Simulation summary

crystal  space group  measured  method  phonon-limited resistivity at 300 K [μΩ cm]
NbRh  P2_1/m  -  DFT-PBEsol  21
Cu16Mg6Si7  Fm-3m  -  DFT-r2SCAN  12
Ba2IrLuO6  Fm-3m  -  DFT-PBEsol  71
TiTaN  P3m1  -  DFT-r2SCAN  20
InPd8Te2  C2/m  -  DFT-r2SCAN  21
tungsten mononitride (WN)  Pm-3m  -  PBEsol + SOC  18
beta-LiSn  I41/amd  LiSn (P2/m): resistivity = 30.1 μΩ cm (323 K, electrical conductivity)  DFT-r2SCAN  21
Sr2Ir2GaSi  P4mm  -  DFT-r2SCAN  34
Sc5Si3  P6_3/mcm  resistivity = 143 μΩ cm (293 K)  DFT-r2SCAN  93